CeScSi (space group I4/mmm, #139) | HSE06 hybrid DFT | net moment per formula unit: 1.97 μB
Ba2FeBiO6 (space group Fm-3m, #225) | HSE06 hybrid DFT (remark: not the ground state) | net magnetisation per formula unit: 3.05 μ_B
Zr2FeNiSi2 (space group P-62m, #189) | r2SCAN meta-GGA | net moment: 0.00 μB/formula unit
Cu2CoSe3 (space group Cm) | r2SCAN+rVV10 (remark: the magnetic order is undecided) | magnetic moment: 0.00 μB/formula unit
beta-NiMn | r2SCAN-L | net moment: 4.53 μB/formula unit
VHfZrNbO8 (space group I-4, #82) | GGA-PBEsol (remark: another spin order may be lower) | magnetic moment per formula unit: 2.00 μB
P3O7 (space group Pnma, #62) | r2SCAN+rVV10 | total spin moment per formula unit: 0.00 μB
Th3P4-type Nd3Te4 | optB88-vdW (remark: 4f moments left out) | net moment: 0.00 μB/formula unit
Cr2SiBi (space group P4/nmm, #129) | r2SCAN+rVV10 | net magnetisation per formula unit: 0.4 μ_B
Cu2ZrIn (space group Fm-3m, #225) | GGA-PBEsol | total magnetic moment: 0.00 μB per formula unit
VW2MoS8 (space group P3m1, #156) | TPSS (remark: another spin order may be lower) | total magnetic moment: 0.82 μB/formula unit
ZnAlReN4 (space group I-4, #82) | HSE06 hybrid DFT | net magnetic moment: 0.00 μB/formula unit
Li5CrSi2O8 (space group C2, #5) | PBE+U (remark: another spin order may be lower) | net magnetisation per formula unit: 2.99 μ_B
KFeTe2O6 (space group P63mc, #186) | PBE+U (remark: another spin order may be lower) | net magnetisation: 5.0 μB per formula unit
ZrTaS4 (space group Pmc21, #26) | rev-vdW-DF2 | net magnetisation: 0.00 μB per formula unit
Sr4Ge3O10 (space group Cmce, #64) | r2SCANh | magnetic moment: 0.00 μB/formula unit
HfCoGe (space group Pnma, #62) | r2SCAN meta-GGA | magnetic moment: 0.92 μB per formula unit
PuPt4Au (space group F-43m, #216) | r2SCAN meta-GGA | net moment: 4.31 μB/formula unit
BeZnSi2P4 (space group I-42m, #121) | HSE06 hybrid DFT | total spin moment: 0.00 μB/formula unit
CeAg2Ge2 (space group I4/mmm, #139) | r2SCAN meta-GGA | magnetic moment per formula unit: 0.93 μB
L12 Fe3Ga (space group Pm-3m, #221) | GGA-PBEsol | net magnetisation per formula unit: 6.85 μ_B
UCo6Ge6 (space group P6/mmm, #191) | rVV10 | total magnetic moment: 2.65 μB/formula unit
K8HC13O(OH)7 (space group P-1) | r2SCAN+rVV10 | net magnetic moment: 0.00 μB/formula unit
CoBO3 (space group R-3c, #167) | r2SCAN meta-GGA | magnetic moment per formula unit: 0.00 μB